Simulation summary

AuTi$_{2}$N (space group Cmcm) by r²SCAN => V/N 13.3 Å3/atom
PdSc$_{3}$O (space group Cmcm) by r²SCAN => Sc 3d partial density of states at the Fermi level per eV per Sc atom 1.00, Pd 4d partial density of states at the Fermi level per eV per Pd atom 0.18, O 2p partial density of states at the Fermi level per eV per O atom 0.031
Ni$_{5}$Ac (space group P6/mmm), elements: metals by r²SCAN (remark: another defect is cheaper) => ΔE for the lowest-energy site swap of two unlike atoms 4.88 eV
Zn3Al2S6 (space group R3), holes by HSE06 with spin–orbit coupling => thermopower at 300 K for a doping level of 1e+18 cm⁻³ 611 uV/K, thermopower at 300 K for a doping level of 1e+19 cm⁻³ 413 uV/K, thermopower at 300 K for a doping level of 1e+20 cm⁻³ 218 uV/K, thermopower at 300 K for a doping level of 1e+21 cm⁻³ 60 uV/K
AgP$_{15}$ (space group P$\bar{1}$) by r2SCAN+rVV10 shifted to the HSE06 gap => refractive index n at 45° from [100] (λ = 589 nm) 3.43, index of refraction at 589 nm for light polarized 35° from the c-axis 3.89, refractive index at 589 nm for light polarized at 43° to b 4.20
Nb$_{2}$Tl$_{5}$S$_{4}$Cl$_{9}$ (space group Immm) by r2SCAN+rVV10 (remark: has imaginary modes) => lowest phonon frequency ω$_{min}$ (imaginary shown as negative) -46 1/cm, upper limit of the phonon spectrum 595 1/cm
Pt5Cu2Al (space group Pbam) by r²SCAN => density of electronic states at ε$_{F}$ 0.55 per eV per atom
C$_{32}$H$_{16}$F$_{12}$N$_{6}$O$_{4}$S$_{8}$Zn (space group P$\bar{1}$) by r2SCAN+rVV10 => formation energy -0.37 eV per atom